{"compound": "MnNi12Ge3", "space_group": "P4/mmm", "method": "r²SCAN", "magnetic moment [μ_B/atom]": 0.45}
{"compound": "LiCeZr2N4", "space_group": "Cmcm", "method": "r²SCAN", "magnetic moment [μ_B/atom]": 0.00}
{"compound": "Fr2Gd6N2Te7", "space_group": "C2/m", "method": "r2SCAN+rVV10", "magnetic moment [μ_B/atom]": 0.00}
{"compound": "La3GeN", "space_group": "Pm-3m", "method": "r2SCAN+rVV10", "magnetic moment [μ_B/atom]": 0.00}
{"compound": "pyroxene NaMnGe2O6", "method": "HSE", "remark": "the magnetic order is undecided", "magnetic moment [μ_B/atom]": 0.40}
{"compound": "HgTiO3", "space_group": "R3c", "method": "r2SCANh", "magnetic moment [μ_B/atom]": 0.00}
{"compound": "Y2FeSn2", "space_group": "C2/m", "method": "r²SCAN", "magnetic moment [μ_B/atom]": 0.00}
{"compound": "Al6C3N2", "space_group": "R-3m", "method": "HSE", "magnetic moment [μ_B/atom]": 0.00}
{"compound": "K2Cu7ZnS6", "space_group": "Cmm2", "method": "r²SCAN", "magnetic moment [μ_B/atom]": 0.00}
{"compound": "ordered Mg0.5Zn0.5O", "space_group": "P3m1", "method": "r²SCAN", "magnetic moment [μ_B/atom]": 0.00}
{"compound": "Cs7Fe4S8", "space_group": "Cc", "method": "r2SCAN+rVV10", "magnetic moment [μ_B/atom]": 0.37}
{"compound": "Rb3GdHf2O4N2", "space_group": "C2/m", "method": "r²SCAN", "remark": "the magnetic order is undecided", "magnetic moment [μ_B/atom]": 0.58}
{"compound": "NiZnAsBr", "space_group": "Pm", "method": "r2SCAN+rVV10", "magnetic moment [μ_B/atom]": 0.00}
{"compound": "TlGaUCl6", "space_group": "P-31c", "method": "r2SCAN+U", "magnetic moment [μ_B/atom]": 0.22}
{"compound": "Sr3Ru4O12", "space_group": "I4/mmm", "method": "r²SCAN", "magnetic moment [μ_B/atom]": 0.53}
{"compound": "Ra2La2MnW2O12", "space_group": "R-3m", "method": "r2SCAN+U", "magnetic moment [μ_B/atom]": 0.00}